Compound; Symmetry; Method; Result
tetragonal Nb5W4; I4/mmm; r2SCAN; "ε″ (interband, 3 eV) 21; ε″ (interband, 5 eV) 25"
tetragonal CdGa2PbAs4; I-42m; PBEsol; enthalpy of formation -0.1 eV/atom